Computed values

| Crystal | Space group | Method | Remark | Formation energy from the elements [eV/atom] |
|---|---|---|---|---|
| trigonal Lu$_2$Pt$_3$PdGa$_2$ | P3m1, no. 156 | MS-B86bl | doubtful: it includes the strain energy of another functional's geometry | -1.0 |
| monoclinic Co$_3$ZrO$_5$ | Cm, no. 8 | r²SCAN+U | - | -2.0 |
| trigonal Bi$_3$PoCl$_7$ | P3m1, no. 156 | r²SCAN+rVV10 | - | -1.0 |
| Y3Cu5Al6 | Pmmn | r2SCAN meta-GGA | - | -0.4 |
| triclinic AgTe$_2$F$_9$ | P$\bar{1}$, no. 2 | r2SCAN meta-GGA | - | -2.1 |
| CrNiRh2 | I4/mmm | r2SCAN meta-GGA | - | -0.1 |
| tetragonal Ca$_3$MgAg$_4$ | P4/mmm, no. 123 | r2SCAN meta-GGA | - | -0.2 |
| BaHo2ZnO5 | Pnma | HSE06 hybrid DFT | - | -3.0 |